ScLuIn$_2$O$_6$ (scandium lutetium indium oxide) (P-3m1) | DFT-PBE | hole effective mass m$_h$* harmonically averaged over directions 1.619 m₀
BaPb$_3$Al$_2$Ta$_2$O$_{12}$ (I4mm) | DFT-PBEsol (remark: doubtful) | hole effective mass m$_h$* harmonically averaged over directions 0.899 m₀
Ge$_7$C$_5$ (R3) | DFT (LDA) | hole effective mass m$_h$* harmonically averaged over directions 0.289 m₀
NaSbF$_6$ (sodium hexafluoroantimonate(V)) (Fm-3m), +1.5% uniaxial deformation along [111] | DFT-r2SCAN (remark: doubtful) | hole effective mass m$_h$* harmonically averaged over directions 4.845 m₀
Sc2In2GaN5 (R3m), -0.75% biaxial strain in the (0001) plane | TPSS | hole effective mass m$_h$* harmonically averaged over directions 0.448 m₀
InGaSe$_2$ (indium gallium selenide) (R3m) | DFT (LDA) (remark: doubtful: the gap is so narrow that the bands may be inverted) | hole effective mass m$_h$* harmonically averaged over directions 0.080 m₀
InGaScAlO$_6$ (Cm) | DFT-PBEsol (remark: doubtful) | hole effective mass m$_h$* harmonically averaged over directions 2.741 m₀
AlN (aluminum nitride), +4.5% (0001) biaxial strain | DFT-r2SCAN | hole effective mass m$_h$* harmonically averaged over directions 0.644 m₀ | ΔE vs. the undeformed cell 57.47 meV per atom | avg. in-plane stress (+ = tension) 18.26 GPa
Pb$_2$ZrHfO$_6$ (lead zirconium hafnium oxide) (P4/mmm) | DFT-PBEsol (remark: doubtful) | hole effective mass m$_h$* harmonically averaged over directions 1.587 m₀
MgSnO$_3$ (magnesium metastannate) (R-3), with the lattice vectors of MgTiO$_3$ | DFT-PBEsol (remark: doubtful) | hole effective mass m$_h$* harmonically averaged over directions 1.673 m₀
NaNCO (R3m), +2% biaxial strain in the (0001) plane | DFT-PBE | hole effective mass m$_h$* harmonically averaged over directions 2.503 m₀
In$_2$AlPAs$_2$ (Cm), at 2 GPa | DFT-PBEsol | hole effective mass m$_h$* harmonically averaged over directions 0.110 m₀